Computed values

| compound | symmetry | case | method | remark | result |
|---|---|---|---|---|---|
| Sr2CaO3 | Fddd | - | r2SCAN | without LO-TO splitting | highest-frequency Γ mode without LO–TO splitting 486 cm⁻¹ |
| Sr6Y2Al4O15 | C2 | magnesium incorporated on the yttrium sublattice (Mg_Y) | r²SCAN with HSE06 band edges | - | ZPL position for electron capture by a center of charge 0 4.41 eV; lattice relaxation energy for electron capture by the 0 charge state 1.28 eV; average phonon energy for electron capture in charge state 0 54 meV; Huang–Rhys factor S (lower bound, electron capture, q = 0) 23.9; classical energy barrier to non-radiative electron capture by the defect in charge state 0 1.91 eV; emission peak energy for radiative electron capture in charge state 0 3.13 eV |
| IrPt2Zn5 | I4/mmm | - | r2SCAN | - | mean atomic volume 14 Å³ per atom |
| Na3Cr2TiS6 | C2/m | - | r2SCAN | - | me* (DOS) 6.9 mₑ; 300 K effective density of conduction-band states NC 4.6e+20 cm⁻³; ΔE to next CB (same spin) 0.00 eV; hole effective mass mh* 7.7 mₑ; mdh* 14 mₑ; effective density of states at the valence band edge at room temperature 1.3e+21 cm⁻³ |
| Hf4Zr2CO2 | C2/m | - | LDA | - | calculated energy band gap 0.0 eV |
| Ba(NO3)Cl | Pnma | - | r2SCAN | - | strongest IR peak position 1338 cm⁻¹; infrared intensity IIR of the strongest IR-active phonon 1045 km/mol; total integrated IR intensity 2518 km/mol; highest polar LO phonon frequency 1467 cm⁻¹ |
| YAlS3 | Pnma | at T = 300 K | r2SCAN | - | frequency below which phonons contribute 50% of κL 58 cm⁻¹; frequency below which phonons contribute 90% of κL 255 cm⁻¹ |
| ordered Mg0.5Cd0.5Se0.5Te0.5 | R3m | mercury incorporated on the cadmium sublattice (Hg_Cd), 1 of 16 replaced | r2SCAN | - | calculated widest DOS gap near the Fermi level EF 1.471 eV; calculated E_LUMO − E_HOMO 1.471 eV |
| NaBr7 | P-1 | - | r²SCAN+rVV10 | - | sodium electric field gradient (Vzz) 0.72 ×10²¹ V/m²; asymmetry parameter of the electric field gradient at Na 0.35; size of the Na NMR quadrupolar coupling CQ 1.82 MHz; position of the highest-frequency peak in the sodium NQR spectrum 0.926 MHz |
| ordered Sn0.25Si0.75 | P3m1 | under 4 GPa pressure | r2SCAN | - | relative change in volume ΔV/V0 -4.602 % |
| C14H15NO | Pc | - | r²SCAN+rVV10 | - | C 2p orbital occupancy per atom 2.9; band center ε_2p − E_VBM of occupied C states -4.82 eV; H 1s orbital occupancy per atom 0.7; band center ε_1s − E_VBM of occupied H states -5.94 eV; O 2p orbital occupancy per atom 4.7; band center ε_2p − E_VBM of occupied O states -5.20 eV |
| Sr4SnO5 | P21/c | - | r2SCAN | - | calculated Eg (direct) 1.94 eV |
| Cr3Fe3Ga2B | P-62m | - | r2SCAN | - | mean atomic volume 12 Å³ per atom |
| C2H10F10N2Np2 | C2/c | - | r²SCAN+rVV10 | - | elastic stiffness C11 75.3 GPa; elastic stiffness C12 45.3 GPa; elastic stiffness C13 29.8 GPa; elastic stiffness C22 109 GPa; elastic stiffness C23 48.7 GPa; elastic stiffness C33 156 GPa |
| Bi2TiO5 | Cmc21 | - | G0W0 with spin-orbit coupling | - | calculated energy band gap 4.0 eV |
| Zr6Rh7Al16 | Fm-3m | - | r2SCAN | - | orbital-resolved DOS at EF for Zr 4d (eV⁻¹ per Zr atom) 0.97; orbital-resolved DOS at EF for Rh 4d (eV⁻¹ per Rh atom) 0.43; orbital-resolved DOS at EF for Al 3p (eV⁻¹ per Al atom) 0.25 |